Simulation summary

Task: estimate the SCC-DFTB (tight binding) result for bcc elemental silver.
Answer: unit cell volume 38.54 Å³, number of atoms in the cell 2 and volume per atom 19.27 Å³

Q: What does r2SCAN give for Lu2GeO5 (C2/c, no. 15)?
A: The cell volume V is 864.0 Å³, the number of atoms in the cell is 64 and the volume per atom is 13.50 Å³.

Q: What does PBEsol give for fluorite-type nickel disilicide?
A: The cell volume V is 157.4 Å³ and the number of atoms in the cell is 12.

Q: What does PBE give for TaW (Pm-3m, no. 221)?
A: The unit-cell volume (Z = 1) is 34.12 Å³ and the volume per atom is 17.06 Å³.

Task: estimate the PBE result for GaMo4S8 (F-43m).
Answer: volume of the conventional unit cell (52 atoms) 944.8 Å³

Q: What does PBEsol give for Sc3AlB4 (Pmmm, no. 47)?
A: The unit cell volume is 95.04 Å³ and the number of formula units Z is 1.

Task: estimate the AM05 result for FeAs3O7 (C222_1, no. 20) (remark: not the ground state).
Answer: volume of the unit cell 484.0 Å³ and number of atoms in the cell 44

Q: What does r2SCAN give for Mg2Rh3Sb (P-3m1, no. 164)?
A: The volume of the unit cell is 91.44 Å³ and the number of formula units Z is 1.

Q: What does PET-OMAD-S (machine-learned potential) give for nickel monosulfide (NiS) (Fm-3m, no. 225)?
A: The cell volume V (Z = 4) is 100.4 Å³.

Task: estimate the r²SCAN+rVV10 result for SrAl2O4 (P21).
Answer: unit cell volume (Z = 4) 378.8 Å³ and volume per atom 13.53 Å³

Q: What does LDA give for AgIBr (P-1, no. 2)?
A: The unit cell volume (Z = 2) is 169.0 Å³.

Q: What does r²SCAN+rVV10 give for CsAg3Hg2SnAs4Se12 (P1, no. 1)?
A: The unit-cell volume is 648.8 Å³ and the number of formula units Z is 1.